Computed values

amorphous lanthanum hafnium niobium oxide (Hf/(La+Hf+Nb) = 0.28, Nb/(La+Hf+Nb) = 0.22)
functional: r2SCAN+rVV10
remark: a learned potential made the glass
average Z*(Hf): 4.82 e
average Z*(La): 4.26 e
average Z*(Nb): 5.52 e
average Z*(O): -2.52 e

amorphous Ta70La30 oxide
functional: r2SCAN+rVV10
remark: a learned potential made the glass
average Z*(La): 4.44 e
average Z*(O): -2.45 e
average Z*(Ta): 5.80 e

amorphous Si66Zr22Ba12 oxynitride with 66% N
functional: r2SCAN+rVV10
remark: a learned potential made the glass
average Z*(Ba): 2.81 e
average Z*(N): -2.59 e
average Z*(O): -2.19 e
average Z*(Si): 3.23 e
average Z*(Zr): 4.48 e

a-SiLaAlON (32.3 at.% Si, 4.7 at.% La, 2.4 at.% Al, 31.5 at.% O and 29.1 at.% N)
functional: r2SCAN+rVV10
remark: a learned potential made the glass
average Z*(Al): 2.76 e
average Z*(La): 4.01 e
average Z*(N): -2.32 e
average Z*(O): -1.96 e
average Z*(Si): 3.23 e